Calculations on FeCoB2 in P21/m with r2SCAN meta-GGA yield an elastic constant (C11) of 450 GPa, an elastic constant (C12) of 186 GPa, an elastic constant (C13) of 167 GPa, an elastic constant (C22) of 494 GPa, an elastic constant (C23) of 205 GPa and an elastic constant (C33) of 397 GPa.

With r2SCAN meta-GGA, we obtain for LiNb3O8 in Cm, #8 an elastic constant (C44) of 35.6 GPa, an elastic constant (C55) of 30.8 GPa, an elastic constant (C66) of 40.0 GPa, an elastic constant (C15) of -6.2 GPa, an elastic constant (C25) of -11.5 GPa and an elastic constant (C35) of 7.0 GPa.

Calculations on La2IrZn2 in C2/m with r2SCAN meta-GGA yield an elastic constant (C46) of 2.5 GPa.

Calculations on ScSnMoO6 in P4_2nm, #102 with PBEsol+U yield an elastic constant (C11) of 259 GPa, an elastic constant (C12) of 178 GPa, an elastic constant (C13) of 152 GPa, an elastic constant (C33) of 379 GPa, an elastic constant (C44) of 95.5 GPa and an elastic constant (C66) of 189 GPa.

Calculations on LuFe4Ge2 in Pnnm, #58 with r2SCAN meta-GGA yield an elastic constant (C44) of 53.1 GPa, an elastic constant (C55) of 102 GPa and an elastic constant (C66) of 77.9 GPa.

With r2SCAN+U, we obtain for Mn3O5F in C2/m, #12 an elastic constant (C11) of 361 GPa, an elastic constant (C12) of 90.8 GPa, an elastic constant (C13) of 161 GPa, an elastic constant (C22) of 437 GPa, an elastic constant (C23) of 88.7 GPa and an elastic constant (C33) of 385 GPa.

Calculations on TbFeGe2 in P2_1/m, #11 with r2SCAN meta-GGA yield an elastic constant (C11) of 165 GPa, an elastic constant (C12) of 63.5 GPa, an elastic constant (C13) of 60.7 GPa, an elastic constant (C22) of 153 GPa, an elastic constant (C23) of 67.7 GPa and an elastic constant (C33) of 157 GPa.

Calculations on AuBrF6 in P2_1, #4 with r2SCAN+rVV10 yield an elastic constant (C11) of 28.3 GPa, an elastic constant (C12) of 11.9 GPa, an elastic constant (C13) of 9.4 GPa, an elastic constant (C22) of 32.2 GPa, an elastic constant (C23) of 11.3 GPa and an elastic constant (C33) of 33.4 GPa.

Calculations on CeVO3 in P21/c with r2SCAN+U yield an elastic constant (C44) of 96.5 GPa, an elastic constant (C55) of 91.8 GPa, an elastic constant (C66) of 80.8 GPa, an elastic constant (C15) of 7.6 GPa, an elastic constant (C25) of -5.5 GPa and an elastic constant (C35) of 1.8 GPa.

Calculations on KInP in C2/m, #12 with r2SCAN+rVV10 yield an elastic constant (C11) of 78.7 GPa, an elastic constant (C12) of 12.6 GPa, an elastic constant (C13) of 20.1 GPa, an elastic constant (C22) of 66.2 GPa, an elastic constant (C23) of 18.9 GPa and an elastic constant (C33) of 48.2 GPa.

With r2SCAN+rVV10, we obtain for Rb2BaO2 in P2_1/c, #14 an elastic constant (C44) of 8.7 GPa, an elastic constant (C55) of 7.6 GPa, an elastic constant (C66) of 7.5 GPa, an elastic constant (C15) of -2.6 GPa, an elastic constant (C25) of 0.5 GPa and an elastic constant (C35) of 1.0 GPa.

Calculations on WCoNi in Imm2, #44 with r2SCAN meta-GGA yield an elastic constant (C44) of 145 GPa, an elastic constant (C55) of 123 GPa and an elastic constant (C66) of 199 GPa.